First-principles data

We ran r2SCAN+U on Ca2FeO4 (space group #142) and found that its worst-axis ρ_0λ is 273 ×10⁻¹⁶ Ω m² and its transport spin polarization is 100 %.

When a substitutional nitrogen impurity at the silicon site in Os2Si3 (space group #60) (Wyckoff 8d, x = 0.13, y = 0.4, z = 0.4, optimal growth conditions for forming this defect) is calculated with r2SCAN with HSE06 band edges (remark: further charges may be stable), the defect formation energy at the valence band maximum (q = +1) is 4.03 eV, the defect formation energy at the valence band maximum (q = 0) is 4.86 eV, the defect formation energy at the valence band maximum (q = -1) is 5.80 eV, the defect formation energy at the valence band maximum (q = -2) is 6.86 eV and the defect formation energy at the valence band maximum (q = -3) is 7.78 eV.

We ran r²SCAN on BaO5PdSm2 (space group #127) and found that its mass density is 7.92 g/cm^3 and its energy above the convex hull of competing phases is -33 meV atom⁻¹.

We ran r2SCAN+SOC on electrons in the conduction band of AuBS2 (space group #15) and found that its thermopower at 600 K for a doping level of 1e+18 cm⁻³ is -726 μV/K, its thermopower at 600 K for a doping level of 1e+19 cm⁻³ is -527 μV/K, its thermopower at 600 K for a doping level of 1e+20 cm⁻³ is -330 μV/K and its thermopower at 600 K for a doping level of 1e+21 cm⁻³ is -138 μV/K.

We ran r²SCAN on Al3Ge3INa4O12 sodalite and found that its modulus of elasticity in shear is 25.0 GPa, its elastic modulus is 65.5 GPa, its Poisson's ratio is 0.31, its mass density is 3.05 g/cm^3, its bulk modulus is 57.8 GPa and its A_U is 0.38.

We ran r²SCAN on AgBa2Sn6 (space group #164) and found that its unscreened free-electron (Drude) plasma energy is 4.32 eV, its lowest of the three principal unscreened plasma energies is 2.81 eV, its lowest-energy plasmon is 11.28 eV, its LSPR quality factor −ε′/ε″ (λ = 633 nm) is 0.19, its total solar absorptance of an opaque surface is 36 % and its visible light transmittance of a 10 nm film is 23 %.

We ran r2SCAN with HSE06 band edges on a substitutional cadmium impurity at the silver site in AgIrO8S2 (space group #12) (remark: further charges may be stable) and found that its full width at half maximum of the emission band at 300 K for hole capture at charge 0 is 0.68 eV.

When a Pd(001)/GaPO4(01−12) stack is calculated with r2SCAN+rVV10, the interlayer distance at the interface is 1.82 angstrom.